Computed values

Q: What does r2SCAN meta-GGA give for Ni2Zn (C2/m, monoclinic)?
A: The plasma frequency is 5.24 eV, the rms Fermi velocity ⟨v_F²⟩^(1/2) is 4.25 ×10⁵ m/s, the figure of merit ρ0λ is 8.56 ×10⁻¹⁶ Ω m², the lowest plasma frequency ωp is 4.86 eV, the ħω_p (max) is 5.46 eV and the resistivity scaling figure of merit ρλ for the best axis is 7.19 ×10⁻¹⁶ Ω m².